First-principles data

Q: What does r2SCAN+rVV10 give for a Mg2Sb2Sr(10-11) slab (#164) (Mg termination above Sb)?
A: The tensile surface stress averaged over directions is 0.3 N/m.

Q: What does r2SCAN give for the (102) surface of AgCuAl2S4 (I-42m) (ending in S over AgCuAl2S2)?
A: The tensile surface stress averaged over directions is 0.5 N/m.

Q: What does r2SCAN give for a Mg3O2Sc9(0001) slab (#164) (Sc3Mg termination above O)?
A: The tensile surface stress averaged over directions is 0.7 N/m.

Task: estimate the r2SCAN result for a D022 Al3Nb(112) slab (Al3Nb termination above Al3Nb).
Answer: tensile surface stress averaged over directions 2.2 N/m

Q: What does r2SCAN give for a BiFeIrO6(10-12) slab (#163) (O termination above O, O and O)?
A: The tensile surface stress averaged over directions is 1.5 N/m.

Task: estimate the r2SCAN result for a CaNiSn2(010) slab (#63) (Ca termination above 2 Sn).
Answer: tensile surface stress averaged over directions 0.6 N/m

Q: What does r2SCAN give for a β-GeN2Sr2(100) slab (GeN2Sr2 termination above GeN2Sr2)?
A: The tensile surface stress averaged over directions is 1.1 N/m.

Q: What does r2SCAN+rVV10 give for a GeInSe3(10-13) slab (#162) (Se termination above Se, Ge (out of GeSe), Se (out of GeSe), In, Se and Se)?
A: The tensile surface stress averaged over directions is 0.2 N/m.

Q: What does r2SCAN give for a fluorite-type GdH2(110) slab (GdH2 termination above GdH2)?
A: The tensile surface stress averaged over directions is 0.4 N/m.

Task: estimate the r2SCAN result for a GePdU(001) slab (#62) (PdGe termination above U).
Answer: tensile surface stress averaged over directions 2.4 N/m

Q: What does r2SCAN give for the (010) surface of Tb3Ru2Ge3 (Cmcm) (ending in 2 Tb over 2 Ge)?
A: The tensile surface stress averaged over directions is 0.8 N/m.

Q: What does r2SCAN+rVV10 give for a Sn5Te6(01-12) slab (#166) (a half-occupied layer of Sn termination above Sn, Te, Te, Te, Sn, Sn and Te)?
A: The tensile surface stress averaged over directions is 0.1 N/m.

Task: estimate the r2SCAN result for a NaCl-type NTm(210) slab (NTm termination above NTm) (remark: 4f levels left out).
Answer: tensile surface stress averaged over directions 0.7 N/m

Task: estimate the r2SCAN result for a half-Heusler CuMgSn(110) slab (CuMgSn termination above CuMgSn).
Answer: tensile surface stress averaged over directions 0.7 N/m